We ran r²SCAN on TiCo2Au in P4/mmm and found that its cell volume V is 52.68 Å³, its number of atoms in the cell is 4 and its volume per atom is 13.17 Å³. When cubic CaPbTe2 in Fd-3m is calculated with r2SCAN+rVV10, the conventional cell volume is 2136 Å³ and the number of formula units Z is 16. We ran PET-OMat-S+D3(BJ) (machine-learned potential) on trigonal AsGa5InN5 in P3m1 and found that its volume of the conventional unit cell is 164.6 Å³ and its number of formula units Z is 1. When cubic BiO6ScSr2 in Fm-3m is calculated with GGA-PBEsol, the unit-cell volume (40 atoms) is 557.3 Å³. We ran GGA-PBEsol on ZrTiN2 in P4/mmm and found that its conventional cell volume is 42.75 Å³ and its number of atoms in the cell is 4. When orthorhombic Au2CsP in Cmcm is calculated with TPSS, the cell volume is 521.8 Å³, the number of atoms in the cell is 16 and the volume per atom is 32.61 Å³. We ran optB86b-vdW on monoclinic zirconium dioxide and found that its volume of the unit cell (12 atoms) is 141.1 Å³ and its volume per atom is 11.76 Å³. When PrNi2Sb2 in I4/mmm is calculated with MACE-MPA-0 (machine-learned potential) (remark: not the ground state), the unit cell volume is 206.2 Å³, the number of formula units Z is 2 and the volume per atom is 20.62 Å³. When orthorhombic ordered Mg0.5Cd0.5Se in Amm2 is calculated with PET-MAD-S 1.6 (machine-learned potential), the unit cell volume (16 atoms) is 458.2 Å³ and the volume per atom is 28.64 Å³. We ran r²SCAN on monoclinic Nb4Pd in C2/m and found that its volume of the unit cell (10 atoms) is 172.7 Å³. We ran r2SCAN+rVV10 on rhombohedral Mg5S4Se in R-3m and found that its cell volume (hexagonal axes) is 540.6 Å³ and its number of formula units Z is 3. When triclinic Fe2O7Pt2 in P-1 is calculated with r2SCAN+U, the cell volume V is 235.6 Å³, the number of formula units Z is 2 and the volume per atom is 10.71 Å³. When trigonal Se5Ta3Te in P3m1 is calculated with r2SCAN+rVV10, the unit cell volume is 206.2 Å³ and the number of atoms in the cell is 9. We ran r²SCAN on trigonal GaO6SnTa in P-31c and found that its conventional cell volume is 199.4 Å³, its number of atoms in the cell is 18 and its volume per atom is 11.08 Å³. We ran OFR2 on KInSe in Cmcm and found that its cell volume V is 335.4 Å³ and its number of formula units Z is 4. We ran r2SCAN+rVV10 on cubic ordered Ni2Sn0.5Si0.5O4 in F-43m and found that its conventional cell volume (56 atoms) is 567.0 Å³ and its volume per atom is 10.12 Å³. We ran GGA-PBEsol on Pb4Cd2S3Se3 in C2/m and found that its cell volume (24 atoms) is 599.8 Å³. When tetragonal BaTiO3 in P4mm is calculated with GGA-PBEsol, the volume of the unit cell is 63.46 Å³ and the number of atoms in the cell is 5. We ran r²SCAN on In2GaSbAs2 in Imm2 and found that its cell volume V is 342.5 Å³ and its number of atoms in the cell is 12. We ran r²SCAN on monoclinic In3N2PY6 in C2/m and found that its volume of the unit cell is 546.8 Å³ and its number of formula units Z is 2. We ran AM05 on tetragonal MnPt3 in P4/mmm (remark: not the ground state) and found that its unit-cell volume is 57.61 Å³ and its number of atoms in the cell is 4. When tetragonal GeHfO8Si2 in I-4m2 is calculated with MACE-MPA-0+D3(BJ) (machine-learned potential), the cell volume V is 242.5 Å³, the number of formula units Z is 2 and the volume per atom is 10.10 Å³. We ran r2SCAN+rVV10 on LiHfPtTl in F-43m and found that its volume of the unit cell is 273.7 Å³ and its number of atoms in the cell is 16. We ran GGA-PBEsol on triclinic AsIn3Te4Zn in P1 and found that its unit cell volume (9 atoms) is 285.2 Å³ and its volume per atom is 31.69 Å³.